Simulation summary

Mg3VS4 in P4/mmm, temperature: 300, grain: 20 by r2SCAN+rVV10 => share of the heat-carrying phonons' scattering that is by four-phonon collisions at 300 K by the Boltzmann equation in r2SCAN 14.7 %, free path beyond which half of the heat is carried at 300 K by the Boltzmann equation in r2SCAN 28.2 nm
trigonal Li8ZrW6N12 in P-31m, trigonal, temperature: 300 by r2SCAN meta-GGA => share of the heat-carrying phonons' scattering that is by four-phonon collisions at 300 K by the Boltzmann equation in r2SCAN 5.2 %, free path beyond which half of the heat is carried at 300 K by the Boltzmann equation in r2SCAN 74.9 nm
trigonal La4Rh2Br3 in P-3m1, trigonal by r2SCAN+D4 => share of the heat-carrying phonons' scattering that is by four-phonon collisions at 300 K by the Boltzmann equation in r2SCAN 9.9 %, free path beyond which half of the heat is carried at 300 K by the Boltzmann equation in r2SCAN 9.9 nm
orthorhombic CaCuPt2O6 in Cmmm, orthorhombic, temperature: 300 by r2SCAN meta-GGA => share of the heat-carrying phonons' scattering that is by four-phonon collisions at 300 K by the Boltzmann equation in r2SCAN 6.5 %, free path beyond which half of the heat is carried at 300 K by the Boltzmann equation in r2SCAN 127.6 nm
tetragonal Tl2Pd5Se6 in P42/mnm, tetragonal, temperature: 300 by r2SCAN meta-GGA => share of the heat-carrying phonons' scattering that is by four-phonon collisions at 300 K by the Boltzmann equation in r2SCAN 11.7 %, free path beyond which half of the heat is carried at 300 K by the Boltzmann equation in r2SCAN 15.1 nm